DFT results

- Cs1 Lu1 S5 U1 [Cmcm, #63]: r2SCAN+rVV10 ΔE_f -1.79 eV atom⁻¹
- Cs2 S3 Ti1 [Cmcm, #63]: r2SCAN+rVV10 energy separation ΔE to the next valence band 0.00 eV
- Pd8 Ti2 Zn1 [C2/m, #12]: r2SCAN first-neighbor distance r(Ti–Pd) 2.60 Å, first-neighbor distance r(Pd–Zn) 2.64 Å
- Ca1 Cs4 F12 Ni3 [R-3m, #166]: r2SCAN+U formation energy relative to the convex hull 0.0 meV per atom, ρ 4.82 g cm⁻³
- Al7 Au2 Ca3 [R-3m, #166]: r2SCAN number of electrons in occupied 5d states per Au atom 9.6, DOS-weighted average of E − E_F over occupied Au 5d states -5.59 eV, number of electrons in occupied 3p states per Al atom 2.6, DOS-weighted average of E − E_F over occupied Al 3p states -3.13 eV
- Ag2 Ga1 Sn1 Sr1 [Imm2, #44]: r2SCAN near-Fermi-level density of states (DOS, window half-width ≈ 0.2 eV) 0.446 states/eV per atom, isotropically averaged Drude plasma energy 4.703 eV, orientation-averaged ρλ product 16.27 10⁻¹⁶ Ω m²
- Co4 Cu1 Zr1 [F-43m, #216]: r2SCAN d(log moment)/d(log volume) 1.09
- Ga4CO4 [I-4], +1.5% uniaxial strain along [110]: PBEsol minimum optical phonon frequency ω_min at the Γ point (imaginary modes negative) 151.0 1/cm, relative permittivity ε_r (electronic contribution, averaged over directions) 4.482, mean long-wavelength refractive index 2.117